* Bi2S3 in P21/m, monoclinic: r2SCAN meta-GGA unit cell volume 292.7 Å³, number of atoms in the cell 10
* Rb3InH6 in Cmc21: r2SCAN meta-GGA unit cell volume (40 atoms) 933.2 Å³
* AlEr4S2 in Cmcm, orthorhombic: r2SCAN meta-GGA volume of the unit cell (28 atoms) 654.9 Å³
* GeSi3 in R3m, rhombohedral: DFT-LDA unit cell volume (hexagonal axes) 246.4 Å³, number of atoms in the cell 12
* VAlNa2O4 in P2/m, monoclinic: MACE-MPA-0 (machine-learned potential) (remark: not the ground state) cell volume V 84.42 Å³, number of formula units Z 1
* MgSrAu2Zn2 in P-3m1: DFT (PBEsol) cell volume V (Z = 1) 123.5 Å³
* La5CoAl2 in Pbam: r2SCAN meta-GGA conventional cell volume (16 atoms) 478.9 Å³
* Mg3Nd3Y7Cr in P63/mmc: DFT (PBE) unit-cell volume 843.6 Å³, number of atoms in the cell 28
* BaCdH4 in Cc: r2SCAN meta-GGA unit cell volume (24 atoms) 362.6 Å³
* B2 AlCo in Pm-3m, cubic: DFT (PBE) cell volume V 23.20 Å³, number of formula units Z 1
* HgDy4 in I4/mmm, tetragonal: r2SCAN meta-GGA volume of the conventional unit cell (Z = 2) 290.3 Å³, volume per atom 29.03 Å³
* Hf4N2AsTe in P-6m2: HSE06 hybrid DFT volume of the unit cell 128.3 Å³, number of formula units Z 1